* triclinic C$_{18}$H$_{18}$Cu$_3$N$_{18}$Na$_2$O$_6$ (space group P-1): r2SCAN+rVV10 hole density of states mass 4.5 m_e, effective density of valence states at 300 K 2.4e+20 per cm³, distance to the next valence band of its spin 0.05 eV, distance to the valence top of the other spin 0.03 eV
* rhombohedral bismuth triiodide, substitutional Eu impurity at the Bi site, in equilibrium with the phases into which the crystal would decompose: r2SCAN+rVV10 with HSE06 band edges (remark: further charges may be stable) formation energy with Fermi level at valence band top (charge +2) 1.19 eV, formation energy with Fermi level at valence band top (charge +1) 0.90 eV, formation energy with Fermi level at valence band top (charge 0) 0.79 eV, formation energy with Fermi level at valence band top (charge -1) 2.07 eV
* rhombohedral MnIn$_{31}$As$_{31}$Se (space group R3m): r2SCAN+rVV10 density 5.56 g/cm³, energy above competing phases 13 meV/atom, cohesive energy 3.23 eV/atom, states at Fermi level 0.00 per eV per atom
* triclinic ordered KCaI$_{2.5}$Br$_{0.5}$ (space group P1): GGA-PBEsol volume 42.1 Å³ per atom